Calculated properties

Q: What does DFT (r2SCAN) give for CaMoO4 [I4_1/amd, No. 141]?
A: The electron effective mass in the ab plane is 1.3 mₑ and the conduction-band effective mass along c is 1.1 mₑ.

Task: estimate the r2SCAN+rVV10 result for CuAuF5 [C2/c, No. 15].
Answer: m_e* (11° from [101]) 7.4 mₑ, electron effective mass along [010] 8.2 mₑ and m_e* (13° from [10−1]) 50 mₑ

Task: estimate the DFT (r2SCAN) result for PrEr3S6 [P2_1/m, No. 11].
Answer: electron effective mass along [010] 0.40 mₑ, electron m* at 17° relative to the a–b plane normal 0.89 mₑ and effective mass m_n* for electrons 17° away from the a axis 1.4 mₑ

Task: estimate the r2SCAN+U result for Ag2FeF5 [Immm, No. 71].
Answer: electron effective mass m_e* along the a direction 12 mₑ, electron effective mass along [010] 14 mₑ and conduction-band effective mass along c 26 mₑ

Q: What does r2SCAN+rVV10 give for K2PbPuCl8 [Pmmm]?
A: The electron effective mass m_e* along the a direction is 3.3 mₑ.

Task: estimate the r2SCAN+U result for Mg3Fe2O5 [P-1, No. 2].
Answer: m_e* (14° from [1−1−1]) 0.38 mₑ, m_e* (8° from [1−11]) 0.40 mₑ and effective mass m_n* for electrons 31° away from the a axis 0.44 mₑ

Task: estimate the DFT (r2SCAN) result for ilmenite NaSbO3 [R-3, No. 148].
Answer: electron effective mass in the ab plane 0.37 mₑ and conduction-band effective mass along c 0.57 mₑ

Task: estimate the r2SCAN+U+rVV10 result for Ce2NiF10·8H2O [P2_1/c, No. 14].
Answer: electron effective mass along [010] 37 mₑ

Q: What does DFT (r2SCAN) give for BiCdIrO6 [P-31c, No. 163]?
A: The electron effective mass in the ab plane is 0.60 mₑ.

Q: What does r2SCAN+rVV10 give for KCaSmBr6 [P-31c, No. 163]?
A: The electron effective mass in the ab plane is 3.5 mₑ and the conduction-band effective mass along c is 11 mₑ.

Task: estimate the r2SCAN+rVV10 result for Cs5IF4 [C2/m].
Answer: effective electron mass at 3° to the a* axis 0.41 mₑ, electron effective mass along [010] 0.50 mₑ and electron effective mass at 3° from the c axis 0.52 mₑ

Task: estimate the r2SCAN+rVV10 result for Li2InGaSe4 [I-4, No. 82].
Answer: electron effective mass in the ab plane 0.27 mₑ and conduction-band effective mass along c 0.29 mₑ

Q: What does DFT (r2SCAN) give for CaLaON [R3m, No. 160]?
A: The electron effective mass in the ab plane is 0.70 mₑ and the conduction-band effective mass along c is 0.55 mₑ.

Q: What does r2SCAN+U give for V2O3 [P-1, No. 2]?
A: The m_e* at 6° from b is 36 mₑ.

Task: estimate the r2SCAN+rVV10 result for RbAgYBr5 [C2/c].
Answer: electron m* at 11° relative to the a–b plane normal 0.50 mₑ, electron effective mass along [010] 0.79 mₑ and effective mass m_n* for electrons 11° away from the a axis 1.2 mₑ

Task: estimate the r2SCAN+U+rVV10 result for FeRe2O8 [C2/m].
Answer: effective mass m_n* for electrons 3° away from the a axis 0.96 mₑ, electron effective mass along [010] 2.2 mₑ and electron m* at 3° relative to the a–b plane normal 3.0 mₑ

Q: What does DFT (r2SCAN) give for NaBiF4 [P4/mmm, No. 123]?
A: The electron effective mass in the ab plane is 0.45 mₑ and the conduction-band effective mass along c is 0.77 mₑ.

Q: What does r2SCAN+rVV10 give for C11H4F3NS [P-1, No. 2]?
A: The m_e* (19° from [011]) is 5.5 mₑ and the effective mass m_n* for electrons 6° away from the a axis is 8.8 mₑ.

Task: estimate the DFT (r2SCAN) result for CsGaO2 [Cmce].
Answer: electron effective mass m_e* along the a direction 0.36 mₑ, electron effective mass along [010] 0.39 mₑ and conduction-band effective mass along c 0.41 mₑ

Task: estimate the r2SCAN+rVV10 result for AgCu5Cl12 [P-1, No. 2].
Answer: m_e* at 4° from b 2.5 mₑ and effective mass m_n* for electrons 3° away from the a axis 6.3 mₑ

Task: estimate the DFT (r2SCAN) result for Cs2C2O4 [P2_1/c, No. 14].
Answer: effective mass m_n* for electrons 4° away from the a axis 1.9 mₑ, electron effective mass along [010] 6.0 mₑ and electron m* at 4° relative to the a–b plane normal 19 mₑ

Q: What does r2SCAN+U+rVV10 give for MnSnGe2Br8 [P-1, No. 2]?
A: The m_e* (5° from [1−10]) is 0.25 mₑ, the electron effective mass at 6° from the c axis is 1.4 mₑ and the m_e* (12° from [110]) is 2.3 mₑ.